the Sc₄Te₄Se(110) surface (C2/m, No. 12) (11.3 Å film) was studied in HSE06, where its DOS within ~0.2 eV of EF equals 0.384 states/eV per atom.
tantalum ditelluride (TaTe₂) (Fmm2, No. 42) was studied in LDA, where its DOS within ~0.2 eV of EF equals 0.910 states/eV per atom and its average Fermi velocity equals 2.667 10⁵ m/s.
Within rVV10, NiFe₇ (Fm3̄m, No. 225) (remark: not the ground state) is found to have a DOS within ~0.2 eV of EF of 1.412 states/eV per atom, a degree of spin polarisation around EF of -50.38 % and a maximum atom-resolved spin moment of 2.559 μB.
GaInPd₄Nb₂ (Pmmm, No. 47) was studied in LDA, where its DOS within ~0.2 eV of EF equals 0.657 states/eV per atom.
Within r²SCAN+SOC, Mg2RhAl3 (R-3m) (at 10 GPa) is found to have a DOS within ~0.2 eV of EF of 0.274 states/eV per atom.
Within TPSS, YSi2 (P6/mmm) (+2% uniaxial strain along [0001]) is found to have a DOS within ~0.2 eV of EF of 0.569 states/eV per atom and an average Fermi velocity of 7.131 10⁵ m/s.
In₂ZnLi (R3̄m, No. 166) was studied in LDA, where its DOS within ~0.2 eV of EF equals 0.387 states/eV per atom.
Within PBEsol, nickel monoboride (NiB) (Cmcm, No. 63) is found to have a DOS within ~0.2 eV of EF of 0.286 states/eV per atom, an average Fermi velocity of 4.570 10⁵ m/s, a modulus of rigidity (Hill average) of 118.2 GPa, a VRH-averaged elastic modulus E of 311.3 GPa, a Poisson's ratio (Voigt–Reuss–Hill average) of 0.317 and a longitudinal sound velocity vl (polycrystalline) of 7.738 km s⁻¹.
Within r2SCAN, a (010) thin film of Zn₅Co₆Hf (about 12 Å thick ({110} on the underlying cubic axes), with Li for the outermost Zn) (remark: doubtful: the run may have ended in a false, metastable or unconverged electronic or spin state) is found to have a DOS within ~0.2 eV of EF of 0.699 states/eV per atom and a degree of spin polarisation around EF of 5.61 %.
Mo₂ZrSiC₄ (P3m1, No. 156) was studied in AM05, where its DOS within ~0.2 eV of EF equals 0.340 states/eV per atom.
Within r2SCAN, SnPt₂Y (P6₃/mmc, No. 194) (+3% uniaxial strain along [1-100]) is found to have a DOS within ~0.2 eV of EF of 0.428 states/eV per atom, a strain energy of 8.087 meV atom⁻¹ and an applied uniaxial stress (σ > 0 for tension) of 4.126 GPa.
Within PBEsol, L12 AgPd₃ (-0.75% biaxial strain in the (001) plane) is found to have a DOS within ~0.2 eV of EF of 1.025 states/eV per atom, a strain energy of 0.890 meV atom⁻¹ and a mean in-plane stress σ∥ (positive = tensile) of -1.284 GPa.
TaNdSbO (P4/nmm, No. 129) was studied in PBEsol (remark: doubtful), where its DOS within ~0.2 eV of EF equals 1.752 states/eV per atom.
Within AM05, Ru2CuAl (Pmmm) (on the lattice of Pt2CuAl) is found to have a DOS within ~0.2 eV of EF of 1.423 states/eV per atom and an average Fermi velocity of 2.945 10⁵ m/s.
Within rev-vdW-DF2, Ti₃S₄Se₂ (P3m1, No. 156) (on the lattice of W3S4Se2) is found to have a DOS within ~0.2 eV of EF of 0.343 states/eV per atom.
Mo₂NbS₃Te₂Se (Cm, No. 8) was studied in vdW-DF-cx, where its DOS within ~0.2 eV of EF equals 0.351 states/eV per atom.
the V₂NiS₄(001) surface (C2/m, No. 12) (15.6 Å film) was studied in HSE06, where its DOS within ~0.2 eV of EF equals 0.412 states/eV per atom.
GeSi₅C₂ (Amm2, No. 38) was studied in LDA, where its DOS within ~0.2 eV of EF equals 0.101 states/eV per atom.
Within HSEsol+SOC, RhAuMg₂ (Fm3̄m, No. 225) (on the lattice of Mg2AuAg) is found to have a DOS within ~0.2 eV of EF of 0.444 states/eV per atom and an average Fermi velocity of 6.417 10⁵ m/s.
PtRh₂Y₃ (P4/mmm, No. 123) (on the lattice of Sc3Rh2Pt) was studied in MS-PBEl (remark: doubtful), where its DOS within ~0.2 eV of EF equals 0.380 states/eV per atom.
Y₂La₃Al (P4/mmm, No. 123) was studied in vdW-DF-cx, where its DOS within ~0.2 eV of EF equals 1.317 states/eV per atom.
TiMg (P4/nmm, No. 129) was studied in PBEsol, where its DOS within ~0.2 eV of EF equals 0.587 states/eV per atom and its average Fermi velocity equals 2.918 10⁵ m/s.
Within BLYP, the NbTiHfN₃(112̄0) surface (P3m1, No. 156) (9.3 Å film) is found to have a DOS within ~0.2 eV of EF of 0.490 states/eV per atom.
Within rVV10, Ga₂SeTe₂ (R3̄m, No. 166) is found to have a DOS within ~0.2 eV of EF of 0.413 states/eV per atom, a modulus of rigidity (Hill average) of 9.87 GPa, a VRH-averaged elastic modulus E of 27.44 GPa, a C11 of 69.84 GPa, a C12 of 39.06 GPa and a C13 of 28.53 GPa.